DFT results

| Crystal | Symmetry | Method | Remark | Result |
|---|---|---|---|---|
| Ni₅Pd₂Pt₂ | C2/m | DFT (r2SCAN) | - | total spin moment 5.50 μB per formula unit |
| Al₂ZrGe | I4/mmm | DFT (r2SCAN) | - | net moment 0.00 μB/formula unit |
| calcio-olivine (C2S) | - | r2SCAN+rVV10 | - | total magnetic moment per formula unit 0.00 μB |
| MnLiSiO₄ | P2₁2₁2₁ | DFT (r2SCAN) | other calculations of this phase find no net moment | net magnetic moment 4.00 μB/formula unit |
| Cu₂Mn₃MoC | Fd-3m | DFT (PBE) | another spin order may be lower | total magnetic moment per formula unit 6.54 μB |
| Bi₂Mg | I4/mmm | optB86b-vdW | - | net moment per formula unit 0.00 μB |
| AgLa₃O₅ | P3m1 | DFT (r2SCAN) | - | total spin moment per formula unit 0.07 μB |
| 2H-gallium(II) sulfide | - | hybrid DFT (HSE06) | - | net magnetic moment 0.00 μB per formula unit |
| CoCu | Pm-3m | r2SCAN+SOC | another spin order may be lower | magnetic moment 1.76 μB per formula unit |
| UPt4B | P6/mmm | rMS-RPBEl | doubtful: the cells may be in different spin or electronic states, so their differences needn't come from the stated change; another spin order may be lower | total magnetic moment 2.06 μB per formula unit |
| PuCuSrSe₄ | P2₁/m | DFT (r2SCAN) | - | net moment 4.40 μB/formula unit |
| germanium monotelluride | Cmcm | r2SCAN+D4 | - | total magnetic moment 0.00 μB/formula unit |